Simulation summary

DFT-r2SCAN gives trigonal SrCaAl2Si2 (#164) a wavelength of the dip in reflectivity of 740 nm and a dip reflectance of 21 %.
r2SCAN+rVV10 predicts that rhombohedral Ta2CSb2 (#166) has a wavelength of the dip in reflectivity of 430 nm and a dip reflectance of 48 %.
DFT-r2SCAN gives cubic ScNi2Ga (#225) a wavelength of the dip in reflectivity of 420 nm and a dip reflectance of 36 %.
DFT-r2SCAN gives hexagonal Nb2AuGa3 (#194) a wavelength of the dip in reflectivity of 700 nm and a dip reflectance of 49 %.
DFT-r2SCAN gives Mn3Ni4Ga (I4/mmm) a wavelength of the dip in reflectivity of 420 nm and a dip reflectance of 41 %.
DFT-r2SCAN gives CaMg2Au4Zn (R-3m) a wavelength of the dip in reflectivity of 540 nm and a dip reflectance of 66 %.
DFT-r2SCAN predicts that hexagonal LaAgSn (#186) has a wavelength of the dip in reflectivity of 520 nm and a dip reflectance of 49 %.
DFT-r2SCAN gives tetragonal SrCoSn3 (#107) a wavelength of the dip in reflectivity of 470 nm and a dip reflectance of 47 %.
DFT-r2SCAN predicts that orthorhombic Ba2RhZn3 (#69) has a wavelength of the dip in reflectivity of 470 nm and a dip reflectance of 51 %.
DFT-r2SCAN predicts that orthorhombic Mo2RhIr5 (#38) has a wavelength of the dip in reflectivity of 740 nm and a dip reflectance of 60 %.
DFT-r2SCAN gives cubic Sc3Sn (#221) a wavelength of the dip in reflectivity of 400 nm and a dip reflectance of 33 %.
r2SCAN+rVV10 predicts that monoclinic AgTe (#12) has a wavelength of the dip in reflectivity of 440 nm and a dip reflectance of 30 %.